Crystal & Symmetry & Case & Theory & Result \\
\hline
In$_{2}$Sc$_{3}$Y$_{3}$N$_{8}$ & Pm & neutral In vacancy defect (site 2 of 2), 32-atom cell, from the pure elements & r²SCAN & formation energy 5.60 eV \\
Mn$_{2}$Ba$_{2}$F$_{11}$ & P3$_{2}$ & - & r2SCAN+U & magnetic moment 0.47 μB per atom \\
rhombohedral RbNdSe$_{2}$ (0001) deposited on monoclinic PbTi$_{3}$O$_{7}$ (001) & - & - & r2SCAN+rVV10 & work of separation 0.31 J/m2; shortest nearest-neighbor distance across the interface 2.97 Å; interfacial dipole shift -2.34 eV \\
Au$_{5}$Pd$_{5}$Y$_{2}$ & C2/m & - & r²SCAN & unscreened plasma frequency 4.00 eV; root-mean-square Fermi velocity 6.32 ×10⁵ m/s; ρ$_{0λ}$ product 20.7 ×10⁻¹⁶ Ω m²; ω$_{p}$,min 2.92 eV; maximum Drude plasma frequency 4.85 eV; resistivity scaling figure of merit ρλ for the best axis 14.8 ×10⁻¹⁶ Ω m² \\